Simulation summary

Formula & Symmetry & System & Theory & Remark & Result \\
\hline
Li4MoBr6F & F-43m & - & r2SCAN+U+rVV10 & - & energy above hull 73 meV/atom; density 3.34 g/cm³ \\
palladium diantimonide & Pnnm & - & DFT (PBEsol) & without LO-TO splitting & highest zone-center phonon frequency 207 cm-1 \\
MgCd2MnTe4 & Pmm2 & - & r2SCAN+rVV10 & - & field gradient Vzz (Mn) 0.58 ×10²¹ V/m²; field gradient's asymmetry (Mn) 0.03; quadrupole coupling size (Mn) 4.64 MHz; highest NQR line (Mn) 1.39 MHz \\
Hf2NbTe & P4/mmm & - & DFT (r2SCAN) & - & colour CIELAB (L*) 77; colour CIELAB (a*) 4; colour CIELAB (b*) 9; colour CIELAB (C*) 10 \\
Y9In3C2 & P-3m1 & - & DFT (r2SCAN) & - & electrons outside the atoms per formula unit 0.63 \\
(10-10)-oriented BaZn3(BO3)2F2 surface & P-3 & terminated by ZnF (out of ZnBF), with O, B (out of ZnBF) and O beneath & DFT (r2SCAN) & - & filled surface states above valence top 0.66 eV; tensile surface stress averaged over directions 0.5 N/m \\
Cs3CaSn2Br9 & P-3m1 & - & r2SCAN+rVV10 & - & mean Bader charge (Cs) 0.88 e; mean Bader charge (Ca) 1.53 e; mean Bader charge (Sn) 1.21 e; mean Bader charge (Br) -0.73 e \\
CuInS2(101) [I-42d] covered by CsF(110) [Fm-3m] & - & - & r2SCAN+rVV10 with HSE06 band edges & - & valence offset (film less substrate) -3.09 eV; conduction offset (film less substrate) 3.07 eV \\
Al4Se3S2 & C2/m & - & PET-MAD-S 1.6 (machine-learned potential) & without LO-TO splitting & highest zone-center phonon frequency 372 cm-1 \\
(001)-oriented La6Bi2Sb3Se surface & C2/m & terminated by half a plane of Se, with La beneath & r2SCAN+rVV10 & - & work function 2.89 eV \\
Fe3Rh2 & P4/mmm & - & DFT (r2SCAN) & - & permittivity at 633 nm (ε1) 6.8; permittivity at 633 nm (ε2) 28 \\
germanium & - & Sn_Ge-Bi_Ge & DFT (r2SCAN) & - & binding energy (positive if they attract) (Bi_Ge(+1) + Sn_Ge(0) → Bi_Ge–Sn_Ge(+1)) -0.03 eV \\
beta-AgVO3 & Cm & Ag vacancy, site 2a at 0.3 0 0.91 & r2SCAN with HSE06 band edges & further charges may be stable & emission width at 300 K (electron capture at charge 0) 0.43 eV \\
Hf2ZrCu4Si4 & Immm & - & DFT (r2SCAN) & - & interband ε2 (0.5 eV) 39; interband ε2 (0.75 eV) 23; interband ε2 (1 eV) 20; interband ε2 (1.25 eV) 20; interband ε2 (1.5 eV) 17; interband ε2 (2 eV) 19 \\
TaSeS & P-3m1 & - & hybrid DFT (HSE06) & - & sizes of the largest moments within atomic spheres (Ta) 0.39 μB \\
NaRuO2F2 & P2_1/c & - & DFT (r2SCAN) & - & mean electron effective mass 1.10 m_e \\